Calculated properties

formula  space group  theory  volume of the conventional unit cell (12 atoms) [Å³]
MoSiGe  Cmmm  DFT-PBEsol  168.8